Computed values

| formula | symmetry | measured | theory | remark | result |
|---|---|---|---|---|---|
| RhNi4Sc | F-43m | - | r²SCAN + SOC | - | orbital moments (spins along a, Sc) -0.004 μB; orbital moments (spins along a, Ni) 0.038 μB; orbital moments (spins along a, Rh) 0.066 μB |
| Ir2TaGe2 | Pnnm | - | r2SCAN meta-GGA | - | states at the Fermi level 0.40 per eV per atom |
| Al3Au2Ti3 | Pmmm | - | r2SCAN meta-GGA | - | magnetic moment 0.00 μB per atom |
| MgTiO3(10−14) (ilmenite type)/Cu(001) interface | - | - | r²SCAN+rVV10 | this method failed a lab check: a work of adhesion's change between two substrates | work of separation 1.06 J/m²; work of adhesion (at most twice the metal's surface energy) 1.06 J/m²; contact angle 118 degrees |
| TiCaLi2O4 | I-42m | - | LDA+U | - | lowest optical phonon at the zone centre (negative if imaginary) 231.6 cm⁻¹ |
| Fe2K4O5 | P2_1/c | - | HSE06 hybrid DFT | - | electronic permittivity 3.18; refractive index 1.78; birefringence 0.066; reflectance below the gap 0.079; electronic polarisability 18.5 Å³ per formula unit |
| Ga11Y3 | Immm | - | r2SCAN meta-GGA | - | permittivity at 633 nm (ε1) -11; permittivity at 633 nm (ε2) 31 |
| CaIrO3 | Cmcm | - | r²SCAN, harmonic | - | top of the phonon spectrum by r2SCAN 675 cm⁻¹; lowest phonon among the waves that double the cell (negative if imaginary) by r2SCAN 59 cm⁻¹; ratio of the lowest phonon gap's upper edge to its lower (1 if there is no gap) by r2SCAN 1.06; harmonic heat capacity per volume at 298 K by r2SCAN 2.83 MJ/(m³·K) |
| Bi2SrBa3O9 | P-3m1 | - | r²SCAN + SOC | The undoped crystal's own electrons and holes change the coefficient by 10 μV/K or more up to 10¹⁸ per cm³ at 600 K and up to 10²⁰ at 900 K, and the second set's often at heavier doping and lower temperature too. Those values, of which some even have their sign reversed, hang on the gap, and on giving electrons and holes the same relaxation time. r2SCAN usually makes a gap too narrow | undoped conductivity over relaxation time (600 K) 0.020 ×10¹⁸ per Ω m s; undoped conductivity over relaxation time (900 K) 0.30 ×10¹⁸ per Ω m s |
| Ni3Ca2Ge2 | Pmma | - | r2SCAN meta-GGA | - | colour CIELAB (L*) 77; colour CIELAB (a*) 3; colour CIELAB (b*) 1; colour CIELAB (C*) 3 |
| C9H14GdN3O10 | P-1 | - | r²SCAN+rVV10 | - | electrons per atom (filled shells, Gd 4f) 7.1; band centre from the valence band top (filled shells, Gd 4f) -2.25 eV; electrons per atom (filled shells, C 2p) 2.3; band centre from the valence band top (filled shells, C 2p) -5.09 eV; electrons per atom (filled shells, O 2p) 4.8; band centre from the valence band top (filled shells, O 2p) -2.91 eV |
| ZnPd2La | Pnma | - | r2SCAN meta-GGA | - | interband ε2 (0.5 eV) 61; interband ε2 (0.75 eV) 34; interband ε2 (1 eV) 31; interband ε2 (1.25 eV) 24; interband ε2 (1.5 eV) 21; interband ε2 (2 eV) 17 |
| Os2NBr8 | C2/m | - | r²SCAN+rVV10 | - | formation energy -0.18 eV per atom |
| Mg3(PO4)2·8H2O | C2/c | refractive index 1.52 (bobierrite, at 589 nm) | r²SCAN+rVV10 shifted to the HSE06 gap | - | refractive index at long wavelengths 1.52; electronic permittivity 2.32; refractive index at 589 nm 1.53; birefringence at long wavelengths 0.036; birefringence at 589 nm 0.037; Abbe number 90 |
| YNi4Pd | F-43m | - | r²SCAN + SOC | - | orbital moments (spins along a, Y) -0.003 μB; orbital moments (spins along a, Ni) 0.045 μB; orbital moments (spins along a, Pd) 0.017 μB |
| C10H9Cl2NO3 | P-1 | - | r²SCAN+rVV10 | - | field gradient Vzz (N) -2.19 ×10²¹ V/m²; field gradient's asymmetry (N) 0.33; quadrupole coupling size (N) 1.08 MHz; highest NQR line (N) 0.902 MHz |